DFT results

| compound | symmetry | theory | remark | result |
|---|---|---|---|---|
| MgTa3B8 | No. 191 | r2SCAN | - | cell volume (12 atoms) 109.1 Å³ |
| Zr4RuN2 | No. 63 | r2SCAN | - | volume of the conventional unit cell (28 atoms) 434.8 Å³; volume per atom 15.53 Å³ |
| Mo2Co | No. 140 | EAM (force field) | - | unit cell volume 171.8 Å³; number of atoms in the cell 12; volume per atom 14.32 Å³ |
| Rh2In2Sn | No. 127 | r2SCAN | - | cell volume 186.7 Å³; number of atoms in the cell 10 |
| TbHg3 | No. 194 | r2SCAN | - | unit-cell volume (8 atoms) 186.8 Å³ |
| NbPt2Ni | No. 119 | N12 | - | unit cell volume (8 atoms) 115.2 Å³ |
| SrBaO2 | No. 141 | optB88-vdW | - | cell volume 311.9 Å³; number of atoms in the cell 16 |
| Sn2TeSe4S2 | C2 | LDA | - | unit-cell volume (18 atoms) 438.3 Å³ |
| LuNi2Si2 | No. 139 | r2SCAN | - | conventional cell volume (10 atoms) 142.6 Å³; volume per atom 14.26 Å³ |
| copper niobate | No. 2 | PBEsol | not the ground state | cell volume (9 atoms) 111.2 Å³ |
| Pr2(CN2)3 | No. 12 | r2SCAN | - | cell volume 319.7 Å³; number of atoms in the cell 22 |
| NaMgZnBeScSe5 | No. 6 | HSEsol | - | unit cell volume (40 atoms) 838.8 Å³ |